Computed values

We ran HSE on strontium palladium oxide (Sr2Pd3O5) (Cmmm, #65) and found that its unit cell volume (Z = 2) is 285.3 Å³.
We ran r²SCAN on strontium copper arsenide (Sr2Cu6As5) (I4/mmm, #139) and found that its unit cell volume (26 atoms) is 463.1 Å³.
When lanthanum gold silicide (La2Au3Si) (Pmm2, #25) is calculated with PET-OMAD-S (machine-learned potential) (remark: doubtful: it relaxed to a cell whose proportions differ from the given one's by over 8%), the unit cell volume (Z = 1) is 136.5 Å³ and the volume per atom is 22.75 Å³.
When XA-type AlCoTi2 is calculated with DFT-LDA, the unit cell volume is 214.6 Å³, the number of atoms in the cell is 16 and the volume per atom is 13.41 Å³.
We ran PET-OMat-S (machine-learned potential) on intermetallic CoAgAl2 (P4/mmm, #123) and found that its unit cell volume (Z = 1) is 56.29 Å³.
When intermetallic YMg14Hf (Amm2, #38) is calculated with r²SCAN, the unit cell volume (Z = 2) is 745.3 Å³ and the volume per atom is 23.29 Å³.
We ran r²SCAN on FeCaGeO5 (C2/c, #15) and found that its unit cell volume (32 atoms) is 372.2 Å³.
We ran GGA-PBE on iron tungsten oxide (Fe2WO6) (P42/mmc, #131) and found that its unit cell volume (Z = 2) is 612.7 Å³ and its volume per atom is 34.04 Å³.